{"compound": "GeSn2Zn3O6", "space_group": "P4mm", "method": "r2SCAN+rVV10", "conventional cell volume [Å³]": 175.5, "number of formula units Z": 1, "volume per atom [Å³]": 14.63}
{"compound": "LaNiC2", "space_group": "Amm2", "method": "SG4", "cell volume [Å³]": 107.4, "number of atoms in the cell": 8}
{"compound": "BaBe2(PO4)2", "space_group": "P-3m1", "method": "r2SCAN0", "cell volume [Å³]": 162.4, "number of atoms in the cell": 13}
{"compound": "Ba2FeTcO6", "space_group": "P63mc", "method": "r²SCAN", "cell volume [Å³]": 272.6, "number of formula units Z": 2}
{"compound": "ZrGaCd2", "space_group": "I4/mmm", "method": "r²SCAN", "unit cell volume (Z = 2) [Å³]": 162.4}
{"compound": "vacancy-ordered double perovskite Cs2GeCl6", "method": "HSE06", "unit-cell volume (36 atoms) [Å³]": 1153}
{"compound": "CaPtAuAl2", "space_group": "Fmm2", "method": "HSE06", "volume of the unit cell [Å³]": 393.9, "number of formula units Z": 4}
{"compound": "Y2O3", "space_group": "R-3c", "method": "MACE-MPA-0 (machine-learned potential)", "conventional cell volume (hexagonal axes, 30 atoms) [Å³]": 448.4}